crystal; symmetry; theory; result
Hf2ZrC; C2/m; HISS; "unit cell volume 148.6 Å³; number of formula units Z 2"
BC2N; Pm, #6; r2SCAN+rVV10; "unit-cell volume (Z = 1) 35.08 Å³; volume per atom 8.770 Å³"